Simulation summary

Formula, Space group, Method, Result
YbGeI4, "C2/m, #12", r2SCAN+rVV10, electron effective mass along b 0.23 mₑ; effective mass m_n* for electrons 6° away from the a axis 0.71 mₑ; electron mass 6° off the ab-plane normal 2.5 mₑ
C26H27NO4, "P1, #1", r2SCAN+rVV10, conduction-band effective mass at 12° from the c axis 2.8 mₑ; effective mass m_n* for electrons 7° away from the a axis 9.0 mₑ; effective electron mass at 5° to the b* axis 24 mₑ
AlMgTlCl6, "P312, #149", r2SCAN+rVV10, effective mass of conduction electrons within the a–b plane 1.6 mₑ; electron m* (∥ c) 0.87 mₑ
HgMnBr5, P-1, r2SCAN+U+rVV10, effective mass m_n* for electrons 9° away from the a axis 1.3 mₑ; conduction-band effective mass at 16° from the c axis 2.1 mₑ; effective electron mass at 3° to the b* axis 9.9 mₑ